First-principles data

Crystal	Space group	Case	Theory	Remark	Result
FeMn$_2$Ge	P4/mmm	-	r2SCAN	-	shear modulus 60.2 GPa; Young's modulus 152 GPa; lateral contraction ratio ν 0.26; theoretical density 7.53 g/cc; incompressibility K 108 GPa; A$_U$ 1.5
HgAg$_2$GeSeS$_3$	Cm	(001) facet	r2SCAN	may be polar	surface energy per unit area 0.87 J m⁻²